Al3BiGaN3 [P3m1, no. 156] by rVV10 → cell volume V 122.8 Å³, number of formula units Z 1
F6MgTi [C2/m, no. 12] by SevenNet-0 (machine-learned potential) → cell volume V 235.0 Å³, number of atoms in the cell 16
BiS3Sb3Te3 [Cm, no. 8] by PBE+D3(BJ) → cell volume V (Z = 2) 551.9 Å³
Cl3La3N2 [Cmcm, no. 63] by r2SCAN+rVV10 → cell volume V 713.3 Å³, number of formula units Z 4
Cs2GaKSb2 [Ibam, no. 72] by r2SCAN+rVV10 → cell volume V (24 atoms) 961.7 Å³
Cu3Al [I4/mmm] by OFR2 → cell volume V 95.47 Å³, number of atoms in the cell 8
Y4SbTe3S [Cm] by SevenNet-l3i5 (machine-learned potential) → cell volume V (Z = 2) 555.3 Å³
MnO6RuSr2 [I4/m, no. 87] by r2SCAN+rVV10 → cell volume V (20 atoms) 234.6 Å³
ScTe [P63mc, no. 186] by PBEsol → cell volume V 126.7 Å³, number of formula units Z 2, volume per atom 31.66 Å³
B1 AgCl by PBE+SOC → cell volume V (8 atoms) 179.5 Å³
MoNb3Ru2 [Cmmm, no. 65] by r2SCAN → cell volume V 192.4 Å³, number of atoms in the cell 12, volume per atom 16.04 Å³
F4MoO [P21/c, no. 14] by r2SCAN+rVV10 → cell volume V (48 atoms) 673.9 Å³
BiI [Pm-3m, no. 221] by PBE+D3(BJ) → cell volume V 63.03 Å³, number of formula units Z 1, volume per atom 31.52 Å³
orthorhombic NiSi [Pnma, no. 62] by LDA → cell volume V (Z = 4) 92.30 Å³
Zr2GeSiO8 [I-4] by WC → cell volume V 243.9 Å³, number of formula units Z 2
EuPd2Si2 [I4/mmm, no. 139] by PBEsol → cell volume V 172.4 Å³, number of atoms in the cell 10, volume per atom 17.24 Å³
rocksalt AgBr by revPBE+D3(BJ) → cell volume V (Z = 4) 186.6 Å³
SSe5Sn2Zn4 [Cm, no. 8] by PET-MAD-S 1.6 (machine-learned potential) → cell volume V 614.2 Å³, number of formula units Z 2, volume per atom 25.59 Å³
rocksalt NZr by PW91 → cell volume V (Z = 4) 97.57 Å³
Co4IrTi [F-43m, no. 216] by rev-vdW-DF2 → cell volume V 286.8 Å³, number of atoms in the cell 24
Al2GaAs3 [Imm2] by GFN1-xTB (tight binding) → cell volume V 269.0 Å³, number of atoms in the cell 12, volume per atom 22.42 Å³
PbS2 [Pnnm, no. 58] by optB88-vdW → cell volume V 175.7 Å³, number of atoms in the cell 6
BrFeO [Pmmn, no. 59] by r2SCAN → cell volume V (6 atoms) 111.1 Å³
BaAgGa [P4/nmm] by WC → cell volume V 165.9 Å³, number of formula units Z 2
Hg7SSe6 [Imm2, no. 44] by Stillinger-Weber (force field) → cell volume V (Z = 2) 775.3 Å³
AlCu5 [P2/m, no. 10] by PBE → cell volume V 74.02 Å³, number of atoms in the cell 6, volume per atom 12.34 Å³
Hg2SSe [P3m1, no. 156] by r2SCAN → cell volume V 111.1 Å³, number of formula units Z 1
In4Te3 [Pnnm, no. 58] by r2SCAN → cell volume V 929.3 Å³, number of formula units Z 4, volume per atom 33.19 Å³
Fe2La2O5S2 [C2/m, no. 12] by r2SCAN → cell volume V 375.5 Å³, number of formula units Z 2
NbGaF6 [Fm-3m] by PBEsol → cell volume V (32 atoms) 722.8 Å³
Cl4W [C2/m, no. 12] by r2SCAN → cell volume V (Z = 4) 496.0 Å³
Cl3IMgRb2 [Immm, no. 71] by r2SCAN+D3(BJ)-ATM → cell volume V (14 atoms) 466.7 Å³